Computed values

Li2C2O4 in P21/c by HSE06 -> volume of the conventional unit cell 152.3 Å³, number of formula units Z 2
Mg2YIn5O2 in I4/mmm by MACE-MPA-0 (machine-learned potential) -> unit cell volume 443.4 Å³, number of formula units Z 2
Ra2FeO3I in P4/nmm by r2SCAN+U -> volume of the unit cell (14 atoms) 313.6 Å³
Ti₂Ta₄In₃C₃ in C2/c, #15 by r²SCAN -> cell volume V 733.9 Å³, number of formula units Z 4
HfCu3Se3S in R3m by r²SCAN -> unit-cell volume (hexagonal axes) 541.8 Å³, number of formula units Z 3, volume per atom 22.57 Å³
Rb(H2SeO3)(HSeO3) in P212121 by revTPSS -> unit cell volume 717.1 Å³, number of atoms in the cell 48
Si₂CGe in Pmn2₁, #31 by PET-MAD-S 1.6 (machine-learned potential) -> cell volume (Z = 2) 118.8 Å³
Hg₂AsCl in P3m1, #156 by PBEsol -> conventional cell volume 119.4 Å³, number of formula units Z 1
MgFe₂O₃ in Immm, #71 by PBEsol -> cell volume V (12 atoms) 113.4 Å³
CsYSc4Zr2N8 in P21/m by r²SCAN -> volume of the conventional unit cell (32 atoms) 458.2 Å³
Ca₂YPt in Cmcm, #63 by r²SCAN -> volume of the conventional unit cell 478.2 Å³, number of atoms in the cell 16
Cu in Fm-3m, #225 by PBEsol -> unit cell volume 44.82 Å³, number of atoms in the cell 4
KTlCl₂ in P-3m1, #164 by MACE-MPA-0 (machine-learned potential) -> unit cell volume (4 atoms) 136.6 Å³
Mg₄Zn₃O₇ in R-3m, #166 by r²SCAN -> unit cell volume (hexagonal axes, 42 atoms) 398.1 Å³
TiV₂I₆ in P-31m, #162 by r2SCAN+U+rVV10 -> conventional cell volume (Z = 1) 298.7 Å³
cubic antiperovskite Ca3GeO in Pm-3m by BEEF-vdW -> conventional cell volume 108.0 Å³, number of formula units Z 1